DFT results

Compound  Space group  System  Functional  Seebeck coefficient at 600 K (doping 1e+19 per cm³) [μV/K]  Seebeck coefficient at 600 K (doping 1e+20 per cm³) [μV/K]
Sn4GeTe4Se  R3m  holes  HSE06+SOC  171  133